Li2PbF6 (P-31m)
functional: SevenNet-l3i5 (machine-learned potential)
frequency of the lowest Γ-point optical mode (negative values denote imaginary frequencies): 131.5 1/cm

InGa₃Al₄N₈ (R3m)
functional: r²SCAN
frequency of the lowest Γ-point optical mode (negative values denote imaginary frequencies): 56.60 1/cm
mean electronic dielectric constant ε_∞: 5.051
static refractive index n(0) averaged over directions: 2.247